First-principles data

With r²SCAN, we obtain for V3Rh2Pd3 in Immm a maximum ρλ over the transport axes of 27.9 ×10⁻¹⁶ Ω m².
Calculations on LaRuIn2 in Cmcm with r²SCAN yield a maximum ρλ over the transport axes of 54.1 ×10⁻¹⁶ Ω m².
Calculations on Ti3In in I4/mmm with r²SCAN yield a maximum ρλ over the transport axes of 43.0 ×10⁻¹⁶ Ω m².
With r²SCAN, we obtain for Ca2Ni3ZnSi4 in P-4m2 a maximum ρλ over the transport axes of 18.9 ×10⁻¹⁶ Ω m².